amorphous Zr33.33O66.67 (at.%), chlorine in an interstitial position (Cl_i), ⟨…⟩ over sites by HSE06 (remark: this method missed its lab check; a learned potential made the glass; only 2 of 6 sites gave a value) → vertical defect level below Ec, charge state 0 to +1 5.32 eV, ε_vert(-1→0) − E_VBM 0.23 eV, vertical defect level below Ec, charge state -1 to 0 5.02 eV
amorphous InGaZnO₄, chromium at the indium position (Cr_In), mean across sites by HSE06 (remark: this method missed its lab check; a learned potential made the glass; only 3 of 6 sites gave a value; often inside a band) → vertical defect level below Ec, charge state +2 to +3 3.29 eV